Calculations on CaY3Ir (space group P21/m) with r2SCAN yield a DOS at E_F of 0.84 per eV per atom.
With r2SCAN, we obtain for Rh3Ta2Ti (space group Cmmm, #65) a DOS at E_F of 0.79 per eV per atom.
Calculations on Ni2Mg3La3 (space group C2/m, #12) with r2SCAN yield a DOS at E_F of 0.72 per eV per atom.
With r2SCAN, we obtain for Al4Au4La3 (space group Immm, #71) a DOS at E_F of 0.64 per eV per atom.